Computed values

Pb4C3Ge (#8) by SevenNet-0 (machine-learned potential) → unit cell volume (16 atoms) 347.0 Å³, volume per atom 21.69 Å³
Ba2SrSnO (#123) by r²SCAN → unit cell volume (Z = 1) 155.2 Å³
neodymium stannate (#227) by r²SCAN → unit cell volume (Z = 8) 1196 Å³
AgSbTe3 (#166) by r2SCAN+rVV10 → unit cell volume (hexagonal axes, Z = 6) 858.0 Å³, volume per atom 28.60 Å³
Fr3Rb2(O2)4 (#12) by r2SCAN+rVV10 → unit cell volume 640.9 Å³, number of atoms in the cell 26
lead pyrotantalate (#46) by HSE06 → unit cell volume 627.0 Å³, number of atoms in the cell 44
Ca2HfS4 (I4/mmm) by AM05 → unit cell volume (14 atoms) 336.6 Å³
Rb2K3NaBr6 (C2/m) by r2SCAN+rVV10 → unit cell volume (24 atoms) 844.6 Å³
vanadium digermanide (#139) by BEEF-vdW → unit cell volume 89.30 Å³, number of formula units Z 2
K2In2Si3GeO12 (#1) by HSE06 → unit cell volume 253.1 Å³, number of formula units Z 1
MoPd3 (P63/mmc) by HSE06 → unit cell volume 117.8 Å³, number of formula units Z 2
Zr3TlS (Cmcm) by r²SCAN → unit cell volume (Z = 4) 425.0 Å³
Ba2Mg2Sb3 (#12) by r²SCAN → unit cell volume (28 atoms) 967.9 Å³, volume per atom 34.57 Å³
Hg3Zn4S3Te4 (#160) by GGA-PBEsol → unit cell volume (hexagonal axes) 1124 Å³, number of formula units Z 3
IrPd3In4 (#123) by r²SCAN → unit cell volume (Z = 1) 137.9 Å³
face-centered cubic copper by GGA-PBE → unit cell volume 47.82 Å³, number of atoms in the cell 4, volume per atom 11.96 Å³
zincblende aluminum phosphide (#216) by GGA-PBE → unit cell volume (8 atoms) 167.0 Å³
Mn4PdNi5 (#47) by SevenNet-l3i5 (machine-learned potential) (remark: doubtful: it relaxed to a cell whose proportions differ from the given one's by over 8%) → unit cell volume (Z = 1) 122.8 Å³
TaNbCo2Al4 (P-4m2) by AM05 → unit cell volume 114.3 Å³, number of atoms in the cell 8
molybdenum diboride (#187) by r²SCAN → unit cell volume (Z = 5) 135.8 Å³
CoNiInSb (#4) by r²SCAN → unit cell volume (Z = 2) 125.8 Å³
Na3Ta2NbO9 (Cmmm) by SevenNet-l3i5 (machine-learned potential) → unit cell volume (30 atoms) 381.6 Å³, volume per atom 12.72 Å³
Fe4Ge3 (#11) by r²SCAN → unit cell volume (28 atoms) 394.8 Å³, volume per atom 14.10 Å³
CsNaLiTaS4 (#82) by GGA-PBEsol → unit cell volume 430.0 Å³, number of formula units Z 2